Computed values

| Crystal | Symmetry | Method | Main component V_zz of the EFG tensor at Co [×10²¹ V/m²] | η of the EFG at Co | Modulus of the cobalt nuclear quadrupole coupling e²Qq/h [MHz] | Position of the highest-frequency peak in the cobalt NQR spectrum [MHz] | Main component V_zz of the EFG tensor at Fe [×10²¹ V/m²] | η of the EFG at Fe |
|---|---|---|---|---|---|---|---|---|
| Mg14CoFeO16 | P4/mmm | r2SCAN+U | 10.8 | 0.07 | 109 | 23.4 | 18.9 | 0.00 |